Q: What does r²SCAN give for Ta2Au2Ge (space group #127)?
A: The atomic volume is 18.0 Å³ per atom.